Computed values

CsSn in P4̄3n was studied in hybrid DFT (HSE06), where its calculated band-gap energy equals 1.61 eV.

O₆Sc₂Sr₃ in I4/mmm (+6.75% shear deformation between [100] and [001]) was studied in RS-DDH, where its calculated band-gap energy equals 4.78 eV.

Within hybrid DFT (HSE06), Co₃Ir₃Rh₃TaV₂ in P1̄ is found to have a calculated band-gap energy of 0.00 eV.

Ca₂O₅Sc₂ in Cmcm was studied in hybrid DFT (HSE06), where its calculated band-gap energy equals 4.90 eV.

Ba₃OS₂ in P3̄m1 was studied in LAK, where its calculated band-gap energy equals 2.64 eV.

AlAs₄Ga₅Sb₂ in P3m1 ((0001)-plane biaxial strain: -1.2%) was studied in DFT-PBEsol, where its calculated band-gap energy equals 0.00 eV.

Within evGW@r²SCAN, AgInSeTe in I2₁2₁2₁ is found to have a calculated band-gap energy of 0.81 eV.

Cs3Li2NpBr9 in P-3m1 was studied in hybrid DFT (HSE06), where its calculated band-gap energy equals 2.39 eV.

Within hybrid DFT (HSE06), FGdO₁₅Zr₇ in P1 is found to have a calculated band-gap energy of 5.41 eV.

Within hybrid DFT (HSE06), Mg₂O₄V in C2/m is found to have a calculated band-gap energy of 3.18 eV.

F₆GePb in R3̄ was studied in hybrid DFT (HSE06), where its calculated band-gap energy equals 6.84 eV.

Within hybrid DFT (HSE06), Ca₃Na₂O₉Ta₂ in R32 is found to have a calculated band-gap energy of 5.24 eV.